First-principles data

When silver tetrafluoroaurate [Cmc2_1] is calculated with r²SCAN+rVV10, the cell volume is 355.0 Å³ and the number of formula units Z is 4.

When naumannite (silver(I) selenide) is calculated with PBEsol, the cell volume (Z = 4) is 228.6 Å³.

We ran optB88-vdW on TaNbAs2 [Imm2] and found that its cell volume is 143.6 Å³ and its number of formula units Z is 2.

We ran PBEsol on BaBiCaO6Sb [R3] and found that its cell volume (hexagonal axes) is 445.3 Å³ and its number of formula units Z is 3.

We ran SevenNet-0 (machine-learned potential) on CoMo2Ru3 [P-6m2] and found that its cell volume is 85.37 Å³, its number of atoms in the cell is 6 and its volume per atom is 14.23 Å³.

We ran BEEF-vdW on O2PbTiZr [Cmcm] (remark: doubtful) and found that its cell volume is 327.8 Å³, its number of atoms in the cell is 20 and its volume per atom is 16.39 Å³.

When Bi2Br2CaCdS4 [C2/m] is calculated with PBEsol, the cell volume (Z = 2) is 508.3 Å³ and the volume per atom is 25.41 Å³.

We ran r²SCAN on Y2Al [Pnma] and found that its cell volume (12 atoms) is 320.9 Å³ and its volume per atom is 26.74 Å³.

When MoSi2-type Hf2Cu [I4/mmm] is calculated with LAK, the cell volume (6 atoms) is 116.2 Å³.

We ran r²SCAN on BBaF2GaO3 [P-62c] and found that its cell volume is 198.6 Å³ and its number of formula units Z is 2.

We ran r²SCAN+U on F7FeRe [P1] and found that its cell volume (Z = 1) is 131.7 Å³.

We ran r²SCAN on Al2B2N4OZn [P2_1] and found that its cell volume is 389.6 Å³ and its number of formula units Z is 4.